Calculated properties

hexagonal HfN (hafnium nitride) in P6₃/mmc by r²SCAN => elastic constant C11 542 GPa, elastic constant C12 138 GPa, elastic constant C13 153 GPa, elastic constant C33 498 GPa, elastic constant C44 186 GPa
triclinic C₉H₁₂Cl₂N₄ in P1̄ by r²SCAN+rVV10 => elastic constant C44 5.7 GPa, elastic constant C55 6.2 GPa, elastic constant C66 4.3 GPa, elastic constant C14 0.8 GPa, elastic constant C15 -0.7 GPa, elastic constant C16 -1.0 GPa
monoclinic MgSn(PO₄)₂ in C2/m by r²SCAN => elastic constant C44 67.2 GPa, elastic constant C55 77.2 GPa, elastic constant C66 60.0 GPa, elastic constant C15 17.1 GPa, elastic constant C25 16.9 GPa, elastic constant C35 25.4 GPa
Ba2CuMn(P2O7)2 in P1 by r²SCAN+U => elastic constant C44 29.5 GPa, elastic constant C55 24.7 GPa, elastic constant C66 20.9 GPa, elastic constant C14 -2.7 GPa, elastic constant C15 0.6 GPa, elastic constant C16 8.7 GPa